{"formula": "HfO2(001) (baddeleyite type)/Na(110) interface", "xc": "r2SCAN+rVV10 with HSE06 band edges", "electron barrier [eV]": 0.97}
{"formula": "V3Ir/diamond(001)", "xc": "r2SCAN with HSE06 band edges", "remark": "this method failed its lab check", "electron barrier [eV]": 3.83, "hole barrier [eV]": 1.47}
{"formula": "Al/GaP(110)", "xc": "r2SCAN with HSE06 band edges", "remark": "this method failed a lab check: a barrier's change between two contacts on one III–V crystal; this method failed a lab check: a barrier's change between two nitrides or other such compounds on Si or Ge", "electron barrier [eV]": 1.31, "hole barrier [eV]": 0.920, "measured": "Al on GaP: Schottky barrier for electrons = 1 eV, Schottky barrier for holes = 1.17 eV (interface Fermi level relative to valence-band maximum)"}
{"formula": "Mo2N(001) on a LiI(100) substrate", "xc": "r2SCAN+rVV10 with HSE06 band edges", "remark": "this method failed a lab check: a barrier's change between two metals on one substrate", "electron barrier [eV]": 1.97, "hole barrier [eV]": 3.00}
{"formula": "Ta(100)/WS2 monolayer", "xc": "r2SCAN+rVV10 with HSE06 band edges", "remark": "the sheet didn't stay whole; this method failed a lab check: a barrier's change between two contacts, against spectra", "electron barrier [eV]": 0.696, "hole barrier [eV]": 1.37}
{"formula": "Mo(111) on a Sb2S3(100) substrate", "xc": "r2SCAN+rVV10 with HSE06 band edges", "remark": "this method failed a lab check: a barrier's change between two metals on one substrate", "electron barrier [eV]": 1.04, "hole barrier [eV]": 0.743}
{"formula": "YRh/3C-SiC(001)", "xc": "r2SCAN with HSE06 band edges", "remark": "this method failed its lab check", "electron barrier [eV]": 0.77, "hole barrier [eV]": 1.45}
{"formula": "TiSi2(001) [Cmcm] on a PdS(110) substrate", "xc": "r2SCAN+rVV10 with HSE06 band edges", "remark": "this method failed a lab check: a barrier's change between two metals on one substrate", "electron barrier [eV]": -0.103, "hole barrier [eV]": 0.985}
{"formula": "ErH2 on AlGaSb2(110)", "xc": "r2SCAN with HSE06 band edges", "remark": "this method failed its lab check; 4f levels left out", "electron barrier [eV]": 0.25, "hole barrier [eV]": 0.60}
{"formula": "TaB/AlGaAs2(110)", "xc": "r2SCAN with HSE06 band edges", "remark": "this method failed its lab check", "electron barrier [eV]": 0.80, "hole barrier [eV]": 0.94}
{"formula": "Pt(111) on a Ba3MgNb2O9(0001) substrate", "xc": "r2SCAN+rVV10 with HSE06 band edges", "remark": "this method failed a lab check: a barrier's change between two metals on one substrate", "electron barrier [eV]": 1.71, "hole barrier [eV]": 2.55}
{"formula": "P63/mmc Mg(10-11) on P212121 BaGeO3(001)", "xc": "r2SCAN+rVV10 with HSE06 band edges", "remark": "this method failed a lab check: a barrier's change between two metals on one substrate", "electron barrier [eV]": 0.841, "hole barrier [eV]": 4.66}
{"formula": "NiAs/β-Ga2O3(010)", "xc": "r2SCAN with HSE06 band edges", "remark": "this method failed its lab check", "electron barrier [eV]": 1.42, "hole barrier [eV]": 2.77}
{"formula": "Pm-3m ErMg(111) on P21/c La2SiO5(010)", "xc": "r2SCAN+rVV10 with HSE06 band edges", "remark": "this method failed a lab check: a barrier's change between two metals on one substrate; 4f levels left out", "electron barrier [eV]": 1.47, "hole barrier [eV]": 4.77}
{"formula": "W5Si3(110) on a Si(111) substrate", "xc": "r2SCAN+rVV10 with HSE06 band edges", "remark": "this method failed a lab check: a barrier's change between two metals on one substrate", "electron barrier [eV]": 0.446, "hole barrier [eV]": 0.670}
{"formula": "Re3B/4H-SiC(000-1)", "xc": "r2SCAN with HSE06 band edges", "remark": "this method failed its lab check", "electron barrier [eV]": 1.45, "hole barrier [eV]": 1.68}